Within r²SCAN, BiLuBa2O6 (space group R-3) is found to have a unit cell volume (hexagonal axes, 30 atoms) of 467.2 Å³.
Within r²SCAN, HfCr2Ga4 (space group I4/mmm) is found to have a unit cell volume of 218.0 Å³ and a number of formula units Z of 2.
Within AM05, Tl2PbI3Cl (space group Cm) is found to have a unit cell volume of 624.8 Å³, a number of formula units Z of 2 and a volume per atom of 44.63 Å³.
Sb2Se3 (space group R-3c) was studied in HSE, where its unit cell volume (hexagonal axes, 30 atoms) equals 979.6 Å³ and its volume per atom equals 32.65 Å³.
Zn3HgS4 (space group R3m) was studied in GAM, where its unit cell volume (hexagonal axes) equals 538.1 Å³ and its number of formula units Z equals 3.
Al5Ru2Ti (space group Pmmm) was studied in HSE12s, where its unit cell volume equals 112.6 Å³ and its number of formula units Z equals 1.
Al2In2SbAs3 (space group P-4m2) was studied in HSE, where its unit cell volume equals 215.9 Å³, its number of formula units Z equals 1 and its volume per atom equals 26.98 Å³.
PbInI3 (space group Cmcm) was studied in GGA-PBE, where its unit cell volume (20 atoms) equals 859.6 Å³.
Within HSE03, Ni3Si (space group Pm-3m) is found to have a unit cell volume (4 atoms) of 41.58 Å³ and a volume per atom of 10.40 Å³.
TaZrN3 (space group Cmcm) was studied in r²SCAN, where its unit cell volume equals 223.4 Å³, its number of formula units Z equals 4 and its volume per atom equals 11.17 Å³.
CuAgCs2O2 (space group Amm2) was studied in r²SCAN, where its unit cell volume equals 671.5 Å³ and its number of formula units Z equals 4.
Within MACE-MPA-0+D3(BJ) (machine-learned potential), H4CdZnO4 (space group P2/m) is found to have a unit cell volume of 91.61 Å³ and a number of formula units Z of 1.
Within OFR2, delta-WN (space group P-6m2) is found to have a unit cell volume of 20.39 Å³ and a number of atoms in the cell of 2.
Cd2SSe (space group Pm) was studied in PET-MAD-S 1.6 (machine-learned potential), where its unit cell volume equals 432.5 Å³ and its number of formula units Z equals 4.
Within GGA-PBE, ordered Si0.5Ge0.5 (space group Imm2) is found to have a unit cell volume of 187.0 Å³, a number of atoms in the cell of 8 and a volume per atom of 23.37 Å³.
Within HSE, Ag3TaS4 (space group P-43m) is found to have a unit cell volume of 232.8 Å³, a number of formula units Z of 1 and a volume per atom of 29.10 Å³.
Within r²SCAN+rVV10, RbB2F7 (space group P2) is found to have a unit cell volume of 154.5 Å³, a number of formula units Z of 1 and a volume per atom of 15.45 Å³.
La2CoSi2 (space group C2/m) was studied in PET-OMat-S (machine-learned potential), where its unit cell volume equals 444.7 Å³ and its number of formula units Z equals 4.
Within r²SCAN, Na3HF2 (space group Immm) is found to have a unit cell volume (12 atoms) of 150.8 Å³.
Within HSE, Ag3PSe4 (space group Pmn21) is found to have a unit cell volume (Z = 2) of 404.8 Å³.
Within r²SCAN, CdHoLiP2 (space group I-4m2) is found to have a unit cell volume (Z = 2) of 186.6 Å³.
Within r²SCAN+rVV10, PdK2As2 (space group Cmcm) is found to have a unit cell volume (20 atoms) of 548.4 Å³.
Within MACE-MPA-0 (machine-learned potential), Ni2AuPb (space group Fm-3m) is found to have a unit cell volume of 252.0 Å³ and a number of atoms in the cell of 16.
Ru2ZnO6 (space group P4_2/mnm) was studied in r²SCAN, where its unit cell volume (Z = 2) equals 191.3 Å³ and its volume per atom equals 10.63 Å³.